First-principles data

NbAlCa2O6 (#87) was studied in r²SCANh, where its calculated band gap equals 4.73 eV.
Within r²SCAN+rVV10, BiAuRa (#187) is found to have a calculated band gap of 0.00 eV.
Hg7SeSTe5 (#8) was studied in DFT (r2SCAN), where its calculated band gap equals 0.00 eV.
Tl2Cu2SnSe4 (Ibam) was studied in r²SCAN+rVV10, where its calculated band gap equals 0.00 eV.